Computed values

Task: estimate the DFT-PBEsol result for MgLa3Al2 (space group P-3m1).
Answer: volume of the unit cell (12 atoms) 327.8 Å³